First-principles data

Q: What does r2SCAN meta-GGA give for wurtzite MgTe (under +3.6% shear between [1-100] and [11-20])?
A: The hole effective mass (harmonic mean over directions) is 0.586 m0, the elastic strain energy is 1.787 meV/atom and the shear component of the stress tensor is 0.471 GPa.

Q: What does DFT (PBEsol) give for SnC (P63mc) (+1.6% uniaxial strain along [11-20], other dimensions held)?
A: The hole effective mass (harmonic mean over directions) is 0.206 m0, the elastic strain energy is 2.992 meV/atom and the uniaxial stress (tension positive) is 4.103 GPa.

Task: estimate the r2SCAN meta-GGA result for Au2Ba5O8 (I4/mmm).
Answer: hole effective mass (harmonic mean over directions) 1.936 m0

Q: What does rev-vdW-DF2 give for Mo2VReTe8 (Imm2) (-1% biaxial strain in the (010) plane)?
A: The hole effective mass (harmonic mean over directions) is 1.709 m0, the elastic strain energy is 2.411 meV/atom and the average in-plane stress (σxx + σyy)/2 (tensile > 0) is -1.536 GPa.

Q: What does r²SCAN+rVV10 give for In2SSeTe (Pm)?
A: The hole effective mass (harmonic mean over directions) is 0.450 m0.

Task: estimate the r2SCAN meta-GGA result for NaTaF6 (R-3m) (remark: doubtful).
Answer: hole effective mass (harmonic mean over directions) 5.098 m0

Task: estimate the r²SCAN+rVV10 result for C2H2N6O4 (P2_1/c) (remark: doubtful).
Answer: hole effective mass (harmonic mean over directions) 5.558 m0

Task: estimate the BEEF-vdW result for KHCl2 (R-3m) (remark: doubtful).
Answer: hole effective mass (harmonic mean over directions) 2.164 m0

Q: What does DFT (PBEsol) give for BiMgKI6 (P312) (+1.5% isotropic strain within the (0001) plane) (remark: doubtful)?
A: The hole effective mass (harmonic mean over directions) is 2.178 m0.

Q: What does DFT (PBEsol) give for Ba2Sb2O5 (P2_1/c) (remark: doubtful)?
A: The hole effective mass (harmonic mean over directions) is 1.542 m0.